Calculated properties

* Mo2O3 (R-3c): DFT-r2SCAN cell volume V (hexagonal axes) 313.5 Å³, number of formula units Z 6
* InAgSeTe (R3m): DFT-PBEsol cell volume V (hexagonal axes, Z = 3) 365.1 Å³, volume per atom 30.43 Å³
* Cu₂CoC₃N₃ (Cmc2₁): DFT-r2SCAN cell volume V (Z = 4) 464.4 Å³
* Sc2NiCu2 (I4/mmm): MACE-MPA-0 (machine-learned potential) cell volume V 155.2 Å³, number of atoms in the cell 10